First-principles data

r2SCAN gives TmAuIn in P-62m a bulk modulus B0 of 98 GPa. r2SCAN gives Rb₃AuH₄ in Pmmn a bulk modulus B0 of 18 GPa. PBEsol gives Ca2NiN2 in C2/m a bulk modulus B0 of 81 GPa. PET-OMat-S (machine-learned potential) gives TaVPt₂ in P4/mmm a bulk modulus B0 of 228 GPa. r2SCAN gives Y₃Au₂Al₃ in P6̄2m a bulk modulus B0 of 84 GPa. Measurements on SrTiO3 (Pm-3m) find a bulk modulus of 179 GPa. AM05 predicts that cubic SrTiO₃ in Pm3̄m has a bulk modulus B0 of 181 GPa. r2SCAN gives Ag₂SiSe₃ in P2₁/c a bulk modulus B0 of 36 GPa. r2SCAN gives Sc₆PdPt₅ in Cmmm a bulk modulus B0 of 144 GPa. r2SCAN gives CaIn₅O₈ in F4̄3m a bulk modulus B0 of 139 GPa. r2SCAN gives Sc₄AgGa₂Al in R3̄m a bulk modulus B0 of 85 GPa. r2SCAN predicts that PbCu₃O₆ in Cmmm has a bulk modulus B0 of 176 GPa. r2SCAN gives La₂Zn₆Ge₃ in P6̄2m a bulk modulus B0 of 82 GPa. r²SCAN+U gives Cu2Ta4O11 in P21/m a bulk modulus B0 of 185 GPa. r2SCAN predicts that Ba₂Ni₃N₂ in Aea2 has a bulk modulus B0 of 80 GPa. r²SCAN+rVV10 gives CuCd₂AlSe₄ in I4̄ a bulk modulus B0 of 63 GPa. revPBE+D3, Reuss's bound, as under hydrostatic pressure gives BaZnF₄ in Cmc2₁ a bulk modulus B0 of 51 GPa. PET-OMat-S (machine-learned potential) predicts that CaYAu₂Ga₄ in Amm2 has a bulk modulus B0 of 73 GPa. r2SCAN gives Fe₂CoAl in P4/nmm a bulk modulus B0 of 164 GPa. r²SCAN+rVV10 predicts that K₃Hg(NO₂)₄(NO₃) in Pnma has a bulk modulus B0 of 24 GPa. r2SCAN gives Fe₃Ni₁₂Zn in P4/mmm a bulk modulus B0 of 206 GPa. r2SCAN predicts that FeCoRhIr in Pmmm has a bulk modulus B0 of 233 GPa. r2SCAN gives Ir₂WGa in P4/mmm a bulk modulus B0 of 292 GPa. r²SCAN+rVV10 predicts that C₁₆H₁₄BaO₈ in C2/c has a bulk modulus B0 of 14 GPa. PET-OMAD-S (machine-learned potential) gives TaNbPd4 in Pmmm a bulk modulus B0 of 209 GPa.